First-principles data

Within r2SCAN+U, ZnMnP2O7 (P-1) is found to have an electric field gradient V_zz at Zn of 3.22 ×10²¹ V/m², an EFG asymmetry (Zn) of 0.25, a magnitude of C_Q(Zn) of 9.51 MHz, a highest nuclear quadrupole resonance frequency of zinc of 2.82 MHz, an electric field gradient V_zz at Mn of 6.77 ×10²¹ V/m² and an EFG asymmetry (Mn) of 0.13. AgGaAl (C2/m) was studied in r2SCAN, where its electric field gradient V_zz at Ag equals 1.08 ×10²¹ V/m², its EFG asymmetry (Ag) equals 0.36, its electric field gradient V_zz at Ga equals -6.88 ×10²¹ V/m², its EFG asymmetry (Ga) equals 0.19, its magnitude of C_Q(Ga) equals 28.4 MHz and its highest nuclear quadrupole resonance frequency of gallium equals 14.3 MHz. Within r2SCAN+U, Ba4YNp3O12 (C2/m) is found to have an electric field gradient V_zz at Y of 6.48 ×10²¹ V/m² and an EFG asymmetry (Y) of 0.05. Within r2SCAN+rVV10, C13H13ClN4O7 (P-1) is found to have an electric field gradient V_zz at Cl of 1.38 ×10²¹ V/m², an EFG asymmetry (Cl) of 0.84, a magnitude of C_Q(Cl) of 2.73 MHz and a highest nuclear quadrupole resonance frequency of chlorine of 1.52 MHz. Within r2SCAN, TiWN2 (P4/mmm) is found to have an electric field gradient V_zz at Ti of 1.18 ×10²¹ V/m², an EFG asymmetry (Ti) of 0.00, a magnitude of C_Q(Ti) of 7.04 MHz, a highest nuclear quadrupole resonance frequency of titanium of 1.51 MHz, an electric field gradient V_zz at W of -8.32 ×10²¹ V/m² and an EFG asymmetry (W) of 0.00. Within r2SCAN, Ba3Ti2S7 (I4/mmm) is found to have an electric field gradient V_zz at Ti of -0.46 ×10²¹ V/m², an EFG asymmetry (Ti) of 0.00, a magnitude of C_Q(Ti) of 2.74 MHz and a highest nuclear quadrupole resonance frequency of titanium of 0.587 MHz. EuVF6 (R-3) was studied in r2SCAN+U, where its electric field gradient V_zz at V equals 7.72 ×10²¹ V/m², its EFG asymmetry (V) equals 0.35, its magnitude of C_Q(V) equals 9.70 MHz, its highest nuclear quadrupole resonance frequency of vanadium equals 2.05 MHz, its electric field gradient V_zz at F equals 7.03 ×10²¹ V/m² and its EFG asymmetry (F) equals 0.17. Mn3Pd12Al (P4/mmm) was studied in r2SCAN, where its electric field gradient V_zz at Al equals -0.27 ×10²¹ V/m², its EFG asymmetry (Al) equals 0.00, its magnitude of C_Q(Al) equals 0.945 MHz and its highest nuclear quadrupole resonance frequency of aluminum equals 0.284 MHz.